DFT results

In2Ga2SSe3 (Pm) / rev-vdW-DF2 / volume of the conventional unit cell 212.0 Å³ / number of formula units Z 1 / volume per atom 26.49 Å³
MgRhIn2 (Fm-3m) / r2SCAN / cell volume V 291.4 Å³ / number of atoms in the cell 16
CoAu2CuSn4 (P2/m) / PBEsol / cell volume V (8 atoms) 156.1 Å³
Gd-Au-Al compound Gd3Au6Al2 (Im-3m, No. 229) / PBE+U / cell volume V 972.0 Å³ / number of formula units Z 4 / volume per atom 22.09 Å³
cuprite Cu2O / SevenNet-0+D3(BJ) (machine-learned potential) / cell volume V (Z = 2) 75.79 Å³
CaZn4SeTe4 (Imm2, No. 44) / r2SCAN / unit cell volume 598.5 Å³ / number of atoms in the cell 20
niobium nitride NbN (P-62m, No. 189) / r2SCAN / volume of the conventional unit cell (Z = 3) 68.76 Å³
yttrium silicide Y3Si2 (R-3m, No. 166) / HSE06+D3(BJ) / unit cell volume (hexagonal axes) 420.2 Å³ / number of atoms in the cell 15
barium vanadium oxide BaV3O8 (P21/m, No. 11) / SevenNet-0 (machine-learned potential) / unit-cell volume 342.3 Å³ / number of formula units Z 2
chromium molybdenum oxide Cr2MoO9 (Cmmm, No. 65) / PBE / conventional cell volume (Z = 2) 328.7 Å³
calcium lead titanium oxide CaPbTi2O6 (Amm2, No. 38) / r2SCAN / volume of the conventional unit cell (20 atoms) 254.8 Å³ / volume per atom 12.74 Å³
LiSnCl3 (R3c) / r2SCAN+rVV10 / volume of the unit cell (hexagonal axes) 728.4 Å³ / number of atoms in the cell 30
Sb2MnFeO6 (R3, No. 146) / PET-OMat-S (machine-learned potential) / unit-cell volume (hexagonal axes) 406.5 Å³ / number of atoms in the cell 30 / volume per atom 13.55 Å³
rhodium palladium oxide RhPdO2 (R-3m, No. 166) / PBEsol / unit-cell volume (hexagonal axes, 12 atoms) 141.6 Å³
Mn-Al compound Mn3Al (Pm-3m, No. 221) / PET-OMat-S (machine-learned potential) / unit cell volume 48.25 Å³ / number of formula units Z 1 / volume per atom 12.06 Å³
Lu-Au-Cu compound Lu2AuCu (Pmc21, No. 26) / PBEsol / cell volume V (8 atoms) 165.3 Å³
silver platinum gallium silicide Ag4Pt2GaSi (P-6m2, No. 187) / PET-OMAD-S (machine-learned potential) / conventional cell volume (8 atoms) 134.0 Å³
GeAs4S7 (P-3m1, No. 164) / vdW-DF3-opt1 / unit cell volume (Z = 1) 239.7 Å³ / volume per atom 19.98 Å³
Sn5Te6 (R-3m) / r2SCAN / conventional cell volume (hexagonal axes, 33 atoms) 1080 Å³
Mg-Pd-Ga compound Mg6Pd2Ga (P-3m1, No. 164) / HSE06 / unit cell volume 164.4 Å³ / number of atoms in the cell 9
Sc-Ru-In compound Sc5Ru4In (P4/mmm, No. 123) / r2SCAN-L / conventional cell volume 177.2 Å³ / number of formula units Z 1
Li2Ba2PAs (P-6m2, No. 187) / PBEsol / volume of the conventional unit cell 153.5 Å³ / number of atoms in the cell 6 / volume per atom 25.59 Å³
ScInZn2Rh2O8 (C2/m, No. 12) / AM05 / cell volume V 324.7 Å³ / number of atoms in the cell 28
strontium cadmium arsenide SrCd2As2 (P-3m1, No. 164) / PET-MAD-S 1.6 (machine-learned potential) / unit cell volume (5 atoms) 129.1 Å³
InB3N4 (P-43m, No. 215) / PET-MAD-S 1.6 (machine-learned potential) / unit-cell volume (Z = 1) 64.39 Å³ / volume per atom 8.048 Å³
InAlAsSb (Pm) / PBE / cell volume V 238.0 Å³ / number of formula units Z 2
CsRbLu2O4 (P-6m2) / PBEsol / unit cell volume (8 atoms) 132.4 Å³ / volume per atom 16.55 Å³
lead iron zirconium oxide PbFe2ZrO6 (R32, No. 155) / SevenNet-0 (machine-learned potential) / cell volume (hexagonal axes, 30 atoms) 361.9 Å³
Sn2GeSiO8 (P2/m, No. 10) / r2SCAN / unit cell volume (12 atoms) 123.1 Å³
Ag2SeTe (R-3m, No. 166) / PBE+D3 / unit-cell volume (hexagonal axes) 266.4 Å³ / number of formula units Z 3
scandium aluminum nitride Sc2AlN (P63/mmc, No. 194) / r2SCAN / unit cell volume 129.0 Å³ / number of formula units Z 2
Cs3CoO3(O3) (Ima2, No. 46) / r2SCAN+U / cell volume V (Z = 4) 1027 Å³ / volume per atom 25.67 Å³